DFT results

HSE06+D3 gives Ga₈TeSe₄S₃ (space group P3m1) (external pressure of 4 GPa) a change in volume of -10.41 %.

r2SCAN meta-GGA predicts that AgCuIn (space group P6̄m2) (external pressure of 6 GPa) has a change in volume of -5.175 %.